First-principles data

When TiCrB<sub>2</sub> (Pmc2<sub>1</sub>) is calculated with r²SCAN, the volume of the conventional unit cell (Z = 2) is 74.16 Å³. When TiW2NbO8 (Imm2) is calculated with r²SCAN, the volume of the unit cell (24 atoms) is 269.2 Å³.